First-principles data

| Formula | Symmetry | Functional | Result |
|---|---|---|---|
| Sr2PdSn2O8 | C2/m | DFT (r2SCAN) | mean electron effective mass 2.80 electron masses |
| AsS2 | C2 | DFT (r2SCAN) | refractive indices for light polarised (along z) 2.283; refractive indices for light polarised (along b) 2.723; refractive indices for light polarised (along a) 3.003 |
| monolayer ZrNCl on MoSi2(110) | - | r²SCAN+rVV10 | unrelaxed work of separation 0.389 J/m²; spacing 3.31 Å; work function of the contact 4.19 eV; change of vacuum level on adding the sheet 0.519 eV |
| CoPt3 | P-6m2 | DFT (r2SCAN) | states at Fermi level with spin-orbit coupling 0.99 per eV per atom; cohesive energy with spin-orbit coupling 5.06 eV/atom |